Calculated properties

At the HSE06 + spin-orbit coupling level, n-type carriers in CaNb₂O₁₁P₂ (space group C2/c) shows a Seebeck coefficient at 300 K (doping 1e+18 per cm³) of -670 μV/K, a Seebeck coefficient at 300 K (doping 1e+19 per cm³) of -472 μV/K, a Seebeck coefficient at 300 K (doping 1e+20 per cm³) of -275 μV/K and a Seebeck coefficient at 300 K (doping 1e+21 per cm³) of -90 μV/K.
At the r2SCAN meta-GGA level, InAg₆Sb (space group P6̄m2) shows a mean Bader basin volume (Ag) of 18.2 Å³, a mean Bader basin volume (In) of 19.4 Å³ and a mean Bader basin volume (Sb) of 22.9 Å³.
At the r2SCAN+U level, Fe₄OF₆ (space group P4₂/nmc) shows a rms displacement along one axis at 0 K (Fe) of 0.044 Å, a rms displacement along one axis at 0 K (O) of 0.055 Å and a rms displacement along one axis at 0 K (F) of 0.064 Å.
According to HSE06 + spin-orbit coupling, hole-type charge carriers in rhenium ditelluride (space group P1̄) has a Seebeck coefficient at 300 K (doping 1e+18 per cm³) of 543 μV/K, a Seebeck coefficient at 300 K (doping 1e+19 per cm³) of 346 μV/K, a Seebeck coefficient at 300 K (doping 1e+20 per cm³) of 161 μV/K and a Seebeck coefficient at 300 K (doping 1e+21 per cm³) of 32 μV/K.
At the r2SCAN with HSE06 band edges level, interstitial Na in beta-Si3N4 (space group P63/m) (in the growth that favours it most) (remark: further charges may be stable) shows a formation energy with Fermi level at valence band top (charge +1) of -2.12 eV.
According to r2SCAN meta-GGA, Ga₂CoY₆ (space group P6̄2m) has a net moment of 0.23 μB per atom.
At the r2SCAN meta-GGA level, SnRh₅ (space group Cmmm) shows a states at Fermi level with spin-orbit coupling of 1.12 per eV per atom.
At the r2SCAN+rVV10 level, cubic BeTe(110) on an orthorhombic OsSb₂(110) substrate shows a work of separation of 0.503 J/m², a shortest distance across of 2.51 Å and an interface dipole of 0.443 eV.
At the HSE06 hybrid DFT level, vacancy-assisted diffusion of substitutional F on O sites in tin dioxide (space group P4₂/mnm) (rutile, q = +3) (remark: The guest and the vacancy have formal charges of one sign, so they may repel, and be kept together only by the definition) shows a migration barrier (in all three dimensions) of 1.50 eV and a top of the highest hop in which the guest moves of 0.95 eV.
According to r2SCAN+rVV10, Cs₈P₂S (space group Immm) has a distance to the next valence band of 0.00 eV.
According to r2SCAN meta-GGA, the (017) surface of Mg4In3 (space group Immm) has a work function of 3.81 eV.
According to r2SCAN meta-GGA, CaMgS2 (space group Cmcm) has an energy of formation of -1.99 eV per atom.
At the r2SCAN meta-GGA level, MnCoRhSb (space group F-43m) shows an elastic constant (C11) of 235 GPa, an elastic constant (C12) of 142 GPa and an elastic constant (C44) of 93.5 GPa.
According to r2SCAN+U, NiSc3O6 (space group P-1) has a largest atomic moment of 1.02 μB, a magnetisation of 0.10 T and a lead of parallel spins over the best other order of 1 meV per magnetic atom.
At the r2SCAN+U level, RbMnF4·H2O (space group C2/c) shows an electron density of states mass of 6.5 m_e, an effective density of conduction states at 300 K of 4.2e+20 per cm³, a distance to the next conduction band of its spin of 0.00 eV, a distance to the conduction bottom of the other spin of 0.04 eV, a hole mass of 27 m_e and a hole density of states mass of 14 m_e.
At the r2SCAN+rVV10 with HSE06 band edges level, a vertical WS₂/WSTe heterostructure of monolayers shows an electron barrier from the lower sheet into the upper of -0.782 eV.
According to r2SCAN meta-GGA, Y₆As₂PS₃ (space group C2/m) has an electrons per atom (filled shells, Y 4d) of 2.0, an electrons per atom (filled shells, As 4s) of 1.5, a band centre from the Fermi level (filled shells, As 4s) of -11.45 eV, an electrons per atom (filled shells, As 4p) of 3.9, a band centre from the Fermi level (filled shells, As 4p) of -3.28 eV and an electrons per atom (filled shells, P 3p) of 4.0.
At the r2SCAN+rVV10 level, GaSe(0001) (P6₃/mmc) on a cubic Si(110) substrate, lattice match 4 shows a work of separation of 0.208 J/m², a shortest distance across of 3.36 Å and an interface dipole of -0.286 eV.
According to optB86b-vdW, Ni₂Nb (space group Fd3̄m) has an energy of formation of -0.20 eV per atom.
According to r2SCAN meta-GGA, CaCrCuAs2 (space group I-4m2) has a plasma frequency of 2.98 eV, a rms Fermi velocity of 3.98 ×10⁵ m/s, a resistivity times mean free path of 24.4 ×10⁻¹⁶ Ω m², a lowest plasma frequency of 2.86 eV, a highest plasma frequency of 3.04 eV and a resistivity times mean free path along best axis of 22.2 ×10⁻¹⁶ Ω m².
According to r2SCAN with HSE06 band edges, Ge on Sb's site in ZrRhSb (space group F-43m) (in the growth that favours it most) has a formation energy with Fermi level at valence band top (charge 0) of 0.87 eV and a formation energy with Fermi level at valence band top (charge -1) of 0.89 eV.
According to DFT (PBEsol), Rh₃V (space group Pm3̄m) (uniaxial strain ε = -1.5% along [111]) (remark: without LO-TO splitting) has a top optical phonon of 247 cm⁻¹.
According to rev-vdW-DF2, a sheet of TaSnS4 (space group C2/m) (5 layers) has a cleavage energy of 0.39 J/m².
According to v2-sregTM, Fe₂YGeP (space group I4mm) (uniaxial strain ε = +2.4% along [110]) has a calculated band gap of 0.00 eV.